Simulation summary

Calculations on Rb3GeCl7 (P4/mbm) with HSE06 yield a calculated band gap of 3.49 eV. With HSE06, we obtain for ZrGeF6 (Cmme) a calculated band gap of 5.93 eV. With HSE06, we obtain for TaTi3Si2Ge2 (Pm) a calculated band gap of 0.00 eV. With HSE06, we obtain for Pa2BeSi3 (Pmm2) a calculated band gap of 0.00 eV. Calculations on Mo2RuAl3 (P63/mmc) (on the lattice of Nb2RuAl3) with HSE12s+SOC yield a calculated band gap of 0.00 eV. With HSE06, we obtain for Cd4Zn3S5Te2 (R3m) (-0.5% biaxial strain in the (0001) plane) a calculated band gap of 0.47 eV. With SCAN+rVV10, we obtain for Cd6Te5Se (Cm) a calculated band gap of 0.74 eV. Calculations on struvite (NH4MgPO4·6H2O) with HSE06 yield a calculated band gap of 6.72 eV. Calculations on cesium manganese iodide (CsMnI3) (Pm-3m) with PBEsol yield a calculated band gap of 1.52 eV. Calculations on NaMgAl(SO4)3 (R3c) with r2SCAN yield a calculated band gap of 6.27 eV. Calculations on Ga3NSb2 (P3m1) with HSE06 yield a calculated band gap of 0.00 eV. Calculations on ordered Ba0.5Sr0.5S (P63/mmc) with HSE06 yield a calculated band gap of 3.10 eV.